Simulation summary

formula  symmetry  theory  result
orthorhombic potassium selenide (K2Se)  No. 62  r2SCAN+D4  conventional cell volume 404.2 Å³; number of formula units Z 4; volume per atom 33.68 Å³
tetragonal ordered Hg0.5Mg0.5Se  No. 122  DFT (PBEsol)  conventional cell volume (16 atoms) 440.0 Å³; volume per atom 27.50 Å³
YAc3Te6  P21/m  r2SCAN+rVV10  conventional cell volume 713.6 Å³; number of atoms in the cell 20; volume per atom 35.68 Å³
monoclinic ordered Ag2Al0.5Ga0.5  No. 6  PET-MAD-S 1.6 (machine-learned potential)  conventional cell volume 100.5 Å³; number of atoms in the cell 6
NaAl(SO4)2  C2/m  HSE06 hybrid DFT  conventional cell volume 288.5 Å³; number of formula units Z 2
trigonal hafnium manganese phosphide (Hf3MnP4)  No. 156  DFT (PBEsol)  conventional cell volume (8 atoms) 127.3 Å³
monoclinic cesium neptunium selenide (CsNp2Se6)  No. 12  r2SCAN+rVV10  conventional cell volume (18 atoms) 556.6 Å³
orthorhombic cesium cadmium telluride (Cs2CdTe2)  No. 72  r2SCAN+rVV10  conventional cell volume (Z = 4) 897.4 Å³; volume per atom 44.87 Å³